Calculated properties

compound	space group	method	result
Ti2RuCN2	Imm2	PBE+D3(BJ)-ATM	volume of the unit cell 117.2 Å³; number of formula units Z 2
ScGaHfO5	#2	DFT (r2SCAN)	volume of the unit cell (32 atoms) 401.9 Å³; volume per atom 12.56 Å³
SrPbGe2O6	#225	hybrid DFT (HSE06)	volume of the unit cell (Z = 4) 445.1 Å³
NbMoNi4Al2	#123	LAK	volume of the unit cell 107.1 Å³; number of atoms in the cell 8